Simulation summary

According to the study of adsorption in BEEF-vdW (on RPBE's structures), the trigonal Ni6Ag3Zn2In13(0001) surface in No. 156 (slab: large) has a σ_BEEF-vdW(ΔE_ads(C)) of 0.32 eV, a BEEF-vdW ensemble standard deviation of the CH3 adsorption energy of 0.15 eV and a σ_BEEF-vdW(ΔE_ads(C) − ΔE_ads(CH3)) of 0.28 eV.